DFT results

AlAs<sub>2</sub>In<sub>4</sub>Sb<sub>3</sub> (Imm2) by HSE06 => volume of the unit cell 623.1 Å³, number of formula units Z 2, volume per atom 31.16 Å³
BiSbTe<sub>3</sub> (R3m) by r2SCAN+D4 => volume of the unit cell (hexagonal axes, Z = 3) 512.2 Å³
I<sub>6</sub>Pb<sub>2</sub>Pt (P2<sub>1</sub>/c) by r2SCAN+rVV10 => cell volume (18 atoms) 659.9 Å³
As<sub>4</sub>NiPd<sub>3</sub>Ti<sub>3</sub> (Pm) by r²SCAN => volume of the conventional unit cell (Z = 1) 177.6 Å³
Hf<sub>2</sub>N (P4<sub>2</sub>/mnm) by r²SCAN => unit cell volume 92.16 Å³, number of atoms in the cell 6
Al<sub>2</sub>O<sub>6</sub>W (P4<sub>2</sub>/mnm) by HSEsol => unit cell volume 169.6 Å³, number of formula units Z 2, volume per atom 9.420 Å³
PbSn3Se4 (Cmmm) by HSE06 => cell volume V 444.5 Å³, number of formula units Z 2
antiperovskite Co<sub>4</sub>N by PBE => volume of the unit cell 51.50 Å³, number of atoms in the cell 5
AsCsH<sub>2</sub> (Amm2) by LDA => volume of the unit cell 162.9 Å³, number of formula units Z 2, volume per atom 20.36 Å³
Al<sub>2</sub>AsP (P3m1) by PBE => unit cell volume 177.3 Å³, number of atoms in the cell 8
mixed-valence perovskite AuBr<sub>3</sub>Cs by LDA => cell volume V (20 atoms) 612.6 Å³
CoLaO<sub>6</sub>Po (P312) by r²SCAN => unit-cell volume 122.5 Å³, number of formula units Z 1
C<sub>3</sub>Nb<sub>2</sub>Ta<sub>4</sub> (P3m1) by PBEsol => cell volume V 123.1 Å³, number of formula units Z 1
Hf2TaSe4Te2 (P3m1) by rVV10 => unit cell volume 238.5 Å³, number of formula units Z 1, volume per atom 26.50 Å³
IrTi<sub>5</sub> (P4/mmm) by HSEsol => unit cell volume (Z = 1) 95.39 Å³
As<sub>2</sub>Bi<sub>2</sub>Nb<sub>3</sub>Ta (Cm) by PBE => volume of the unit cell (16 atoms) 330.3 Å³
GeSi<sub>2</sub>Sn (Fmm2) by PBEsol => volume of the conventional unit cell 404.2 Å³, number of formula units Z 4
BaSnZn (P6<sub>3</sub>/mmc) by r²SCAN => cell volume V (Z = 2) 190.2 Å³
CoCsF<sub>5</sub>Rb<sub>2</sub> (P4/mbm) by PBE+U => cell volume 385.2 Å³, number of formula units Z 2
YIn2AlO6 (R3) by PBEsol => volume of the conventional unit cell (hexagonal axes, Z = 3) 360.0 Å³, volume per atom 12.00 Å³
C<sub>3</sub>Hf<sub>2</sub>Zr<sub>2</sub> (C2/m) by r²SCAN => volume of the unit cell (14 atoms) 204.5 Å³, volume per atom 14.61 Å³
TlCu7Se4 (Cm) by r²SCAN => volume of the unit cell 426.7 Å³, number of atoms in the cell 24
Br<sub>14</sub>Cl<sub>18</sub>Ge<sub>7</sub>Sc<sub>6</sub> (P3) by r2SCAN+rVV10 => volume of the conventional unit cell 1305 Å³, number of formula units Z 1, volume per atom 29.00 Å³
LaNa<sub>3</sub>O<sub>3</sub> (Pm-3m) by r²SCAN => volume of the unit cell (7 atoms) 115.1 Å³
AgI (Pnma) by HSE06+D3 => cell volume (Z = 4) 229.3 Å³
Pa2NiBi4 (P-4m2) by r2SCAN+rVV10 => cell volume 184.2 Å³, number of formula units Z 1
BrCsHgI<sub>2</sub> (P2<sub>1</sub>/m) by HSE06 => unit cell volume 513.0 Å³, number of formula units Z 2, volume per atom 51.30 Å³
Ru5Al2 (R-3m) by PBEsol => unit cell volume (hexagonal axes) 286.4 Å³, number of formula units Z 3, volume per atom 13.64 Å³
Ni5Te8 (P-3m1) by PET-OMat-S (machine-learned potential) => unit cell volume (Z = 1) 280.4 Å³, volume per atom 21.57 Å³
Ge<sub>2</sub>W (I4/mmm) by HSE06 => unit cell volume (6 atoms) 89.65 Å³
Pt2Al3 (P-3m1) by PBE => cell volume V 82.13 Å³, number of formula units Z 1
Pb<sub>5</sub>Sb<sub>2</sub>Te<sub>5</sub> (P3m1) by r2SCAN+rVV10 => unit cell volume (Z = 1) 404.5 Å³